First-principles data

According to r2SCAN, the (101) surface plane of HfZr<sub>4</sub>Zn<sub>5</sub> (space group P4/mmm) (ZrZn-terminated, with ZrZn and HfZn beneath) has a vacuum work function of 3.89 eV.

At the r2SCAN level, the (031) surface plane of VPd<sub>2</sub> (space group Immm) shows a vacuum work function of 4.57 eV.

At the r2SCAN level, the (211) surface of Y6Pt13Ga4 (space group Im-3m) (ending in 2 Pt over Pt) shows a vacuum work function of 3.84 eV.

At the rMS-RPBEl level, the (100) surface of Hf2TaSi2 (space group P4/mbm) (6.8 Å film) shows a vacuum work function of 3.73 eV.

At the r2SCAN level, the (01-12) surface plane of Ni<sub>2</sub>BeSi<sub>2</sub> (space group P-3m1) (without spin polarization) shows a vacuum work function of 5.08 eV.

At the r2SCAN level, the (001) surface plane of La<sub>4</sub>IrPtAu<sub>2</sub> (space group P2/m) (terminated by 2 La, with IrPt beneath) shows a vacuum work function of 2.75 eV.

At the r2SCAN level, the (01-12) surface of kagome Fe3Sn2 (space group R-3m) (ending in Sn over 2 Fe) shows a vacuum work function of 4.33 eV.

At the r2SCAN level, the (010) surface plane of Pd<sub>3</sub>Au<sub>2</sub>Al (space group Cmmm) (18.6-Å-thick slab) shows a vacuum work function of 4.92 eV.

At the r2SCAN level, the (02-21) surface plane of Sc<sub>6</sub>Sn<sub>2</sub>O (space group P-3m1) shows a vacuum work function of 3.37 eV.

At the PBEsol level, the (10-10) surface plane of Li<sub>2</sub>In<sub>3</sub>Ge<sub>3</sub> (space group P6<sub>3</sub>cm) shows a vacuum work function of 4.35 eV.

According to r2SCAN, the (114) surface plane of Mg<sub>7</sub>Sn (space group I4/mmm) (Mg<sub>7</sub>Sn-terminated, with Mg<sub>7</sub>Sn beneath) has a vacuum work function of 3.78 eV.

According to r2SCAN, the (111) surface plane of epsilon-iron monosilicide (space group P2<sub>1</sub>3) (Fe-terminated, with 3 Si beneath) has a vacuum work function of 4.31 eV.

At the mBEEF level, a film, in (311) orientation, of gold dialuminide (AuAl<sub>2</sub>) (approximately 13 Å thick, with Sn on the outermost Al sites) shows a vacuum work function of 4.82 eV.

At the r2SCAN level, the (101) surface plane of La<sub>2</sub>Co<sub>3</sub>NiP<sub>4</sub> (space group P-4m2) (terminated by 2 La, with NiP beneath) shows a vacuum work function of 1.94 eV.

According to r2SCAN, the (110) surface plane of MgCu2-type LuAl<sub>2</sub> (LuAl-terminated, with Al beneath) has a vacuum work function of 3.52 eV.

According to r2SCAN, the (10-11) surface plane of Y<sub>9</sub>Al<sub>3</sub>O<sub>2</sub> (space group P-3m1) (Y<sub>3</sub>Al<sub>3</sub>-terminated, with Y<sub>6</sub>O<sub>2</sub> beneath) has a vacuum work function of 2.78 eV.

At the PBEsol level, the (110) surface plane of Mg<sub>4</sub>ZnGa (space group P4/mmm) (9.2-Å-thick slab) shows a vacuum work function of 3.87 eV.

At the r2SCAN level, the (110) surface plane of NdCoC<sub>2</sub> (space group Cc) (Nd-terminated, with C beneath) shows a vacuum work function of 2.27 eV.

At the r2SCAN level, the (331) surface plane of pyrochlore Nd<sub>2</sub>Pt<sub>2</sub>O<sub>7</sub> (O-terminated, with 2 Pt (out of NdPt<sub>3</sub>), O and O beneath) shows a vacuum work function of 5.48 eV.

At the r2SCAN level, the (101) surface plane of SrRu<sub>2</sub>Zn<sub>2</sub>B (space group P4/mmm) (RuB-terminated, with Zn beneath) shows a vacuum work function of 4.40 eV.

At the r2SCAN level, the (302) surface plane of tantalum(IV) oxide (TaO<sub>2</sub>) (space group Pbca) (terminated by 0.125 O (out of TaO<sub>2</sub>), with a half-occupied layer of TaO<sub>2</sub>, TaO<sub>1.875</sub> (out of TaO<sub>2</sub>) and TaO<sub>2</sub> beneath) shows a vacuum work function of 4.22 eV.

At the PBEsol level, the (100) surface plane of NbPt<sub>6</sub>Ni<sub>2</sub> (space group C2/m) (16.5-Å-thick slab) shows a vacuum work function of 5.19 eV.

At the rev-vdW-DF2 level, the (010) surface plane of TiWB<sub>2</sub> (space group Pmc2<sub>1</sub>) (4.5-Å-thick slab) shows a vacuum work function of 4.62 eV.

At the r²SCAN+rVV10 level, the (331) surface plane of Sc<sub>2</sub>OsZn (space group Fm-3m) shows a vacuum work function of 3.67 eV.

According to r2SCAN, the (130) surface plane of Ti<sub>3</sub>AsN (space group Cmcm) has a vacuum work function of 3.80 eV.

According to r²SCAN+rVV10, the (111) surface plane of LiPtIn<sub>2</sub> (space group Fm-3m) has a vacuum work function of 3.55 eV.

At the r2SCAN level, the (110) surface plane of Ti<sub>3</sub>Fe<sub>3</sub>AlSb<sub>3</sub> (space group Imm2) (without spin polarization) shows a vacuum work function of 3.91 eV.

At the r2SCAN level, the (111) surface of Y2Pd5Zn5 (space group Pmmm) shows a vacuum work function of 4.11 eV.

According to HSE06, the (001) surface of Zr3Au2Zn4 (space group C2/m) (21.0 Å film) has a vacuum work function of 4.18 eV.

According to r2SCAN, the (110) surface plane of Mn<sub>5</sub>Co<sub>3</sub> (space group Cmmm) (terminated by 2 Mn, with Co beneath) has a vacuum work function of 4.01 eV.

According to r2SCAN, the (101) surface plane of SrMg<sub>4</sub>Au (space group Pmma) (Mg-terminated, with Sr beneath) has a vacuum work function of 3.13 eV.

According to r2SCAN, the (001) surface plane of V<sub>2</sub>Al<sub>3</sub> (space group P4<sub>1</sub>32) (8.3-Å-thick slab) has a vacuum work function of 4.26 eV.